{"compound": "tetragonal PdRuHf2Sb2", "space_group": "I-42d, no. 122", "system": "at a temperature of 300 K", "method": "DFT (r2SCAN)", "lattice thermal conductivity [W/(m K)]": 12, "isotopically pure lattice thermal conductivity [W/(m K)]": 12, "lattice thermal conductivity in 100 nm grains [W/(m K)]": 6.7, "lattice thermal diffusivity [mm²/s]": 6.3, "isochoric heat capacity [MJ/(m³ K)]": 1.90, "heat capacity weighted anharmonic linewidth percent of frequency": 0.51}
{"compound": "monoclinic TiK2Si6O15", "space_group": "P21, no. 4", "method": "r2SCAN shifted to the HSE06 gap", "refractive index at 589 nm (at 5° from a)": 1.61, "refractive index at 589 nm (along b)": 1.62, "refractive index at 589 nm (nearly perpendicular to the ab plane)": 1.63, "experiment": "TiK2Si6O15 (davanite, P-1): refractive index = 1.69 (at 589 nm, greatest principal value)"}
{"compound": "orthorhombic SnAgTeSe4", "space_group": "Imma, no. 74", "method": "r2SCAN+rVV10", "permittivity at 633 nm (ε1)": 15, "permittivity at 633 nm (ε2)": 13}
{"compound": "hexagonal RhSrP", "space_group": "P-6m2, no. 187", "method": "MACE-MPA-0 (machine-learned potential)", "remark": "without LO-TO splitting", "top optical phonon [cm-1]": 288}
{"compound": "orthorhombic AlAu2Mg8", "space_group": "Imm2, no. 44", "method": "DFT (r2SCAN)", "bulk modulus [GPa]": 59}
{"compound": "SrPdP", "space_group": "P213", "method": "DFT (r2SCAN)", "volume [Å³/atom]": 22}
{"compound": "MoTaAlC", "space_group": "P63mc", "method": "r2SCAN+SOC", "volume [Å³/atom]": 14}
{"compound": "La4Ni3O8", "space_group": "I4/mmm", "method": "PBEsol+DMFT", "largest lasting moment of a d shell in the paramagnet [μB]": 0.475, "largest instantaneous moment of a d shell [μB]": 1.055}
{"compound": "monoclinic PtGeSe", "space_group": "P21/c, no. 14", "method": "DFT (r2SCAN)", "field gradient Vzz (Ge) [×10²¹ V/m²]": 13.1, "field gradient's asymmetry (Ge)": 0.23, "quadrupole coupling size (Ge) [MHz]": 62.2, "highest NQR line (Ge) [MHz]": 10.3, "field gradient Vzz (Se) [×10²¹ V/m²]": -6.82, "field gradient's asymmetry (Se)": 0.33}
{"compound": "monoclinic InScK2O4", "space_group": "P2/m, no. 10", "system": "using the K2TlInO4 cell parameters", "method": "DFT (r2SCAN)", "lowest optical phonon at the zone centre (negative if imaginary) [cm⁻¹]": 97.87, "mean electronic relative permittivity": 3.662, "long-wavelength refractive index (mean over directions)": 1.914}
{"compound": "orthorhombic FeBO3", "space_group": "Pnma, no. 62", "system": "at a temperature of 300 K", "method": "r2SCAN+U", "median free path (heat carriers) [nm]": 36, "median speed (heat carriers) [km/s]": 4.1, "median lifetime (heat carriers) [ps]": 6.8}
{"compound": "trigonal Bi4As2S3", "space_group": "P-3m1, no. 164", "method": "DFT (r2SCAN)", "electron-phonon coupling λ with 0.05 holes per atom in r2SCAN": 0.99, "logarithmic mean energy of the phonons that couple with 0.05 holes per atom in r2SCAN [meV]": 9.4, "superconducting temperature by anisotropic theory with 0.05 holes per atom in r2SCAN [K]": 8.0, "superconducting temperature with 0.05 holes per atom in r2SCAN [K]": 7.3}